Simulation summary

When C14H26N2O10 (P1) is calculated with r2SCAN+rVV10, the hole mass (along a) is 1.9 m_e and the hole mass (at 9° from b) is 20 m_e.
When Ca3ZnP (Pnma) is calculated with r2SCAN+rVV10, the hole mass (along a) is 1.7 m_e, the hole mass (along b) is 2.1 m_e and the hole mass (along c) is 2.3 m_e.
When SnH3SBr3 (Pmc2_1) is calculated with r2SCAN+rVV10, the hole mass (along a) is 0.10 m_e, the hole mass (along c) is 0.21 m_e and the hole mass (along b) is 0.26 m_e.
We ran DFT-r2SCAN on RbPuS4 (P4/nbm) and found that its hole mass (in the ab plane) is 3.2 m_e.
We ran r2SCAN+rVV10 on LiUI4Br2 (C2/m) and found that its hole mass (along b) is 1.5 m_e, its hole mass (at 12° from [10−1]) is 2.6 m_e and its hole mass (at 11° from [101]) is 4.0 m_e.
When HgBr2·H2O (Cmc2_1) is calculated with r2SCAN+rVV10, the hole mass (along c) is 1.5 m_e, the hole mass (along a) is 1.7 m_e and the hole mass (along b) is 6.7 m_e.
When Na2PbTeSe (Cmcm) is calculated with r2SCAN+rVV10, the hole mass (along c) is 0.13 m_e and the hole mass (along a) is 0.19 m_e.
When CaFeF5 (C2/c) is calculated with r2SCAN+U, the hole mass (normal to the bc plane) is 1.2 m_e and the hole mass (along b) is 42 m_e.
We ran r2SCAN+rVV10 on C8H2Cl5N (P2_1/m) and found that its hole mass (along b) is 1.6 m_e, its hole mass (along a) is 17 m_e and its hole mass (normal to the ab plane) is 43 m_e.
We ran r2SCAN+rVV10 on FrGdZnSe3 (Cmcm) and found that its hole mass (along a) is 0.31 m_e, its hole mass (along c) is 2.8 m_e and its hole mass (along b) is 5.7 m_e.
We ran r2SCAN+rVV10 on beryllium dibromide (Ibam) and found that its hole mass (along a) is 2.2 m_e, its hole mass (along c) is 2.4 m_e and its hole mass (along b) is 14 m_e.
When chalcopyrite magnesium silicon diphosphide (I-42d) is calculated with DFT-r2SCAN, the hole mass (in the ab plane) is 0.66 m_e and the hole mass (along c) is 0.40 m_e.